Calculated properties

| Crystal | Symmetry | Case | Functional | Cleavage energy [J/m2] |
|---|---|---|---|---|
| monoclinic Sb6S3Se2Te4 | Cm, monoclinic | atomically thin sheet, 1-layer | r²SCAN+D3(BJ) | 0.29 |